Calculated properties

crystal; space group; theory; result
C12H22N6O10; P-1; r2SCAN+rVV10; "elastic constant (C45) 0.0 GPa; elastic constant (C46) 1.4 GPa; elastic constant (C56) 3.0 GPa"
LaAg6In6; Immm; r²SCAN; "elastic constant (C44) 30.6 GPa; elastic constant (C55) 41.0 GPa; elastic constant (C66) 36.8 GPa"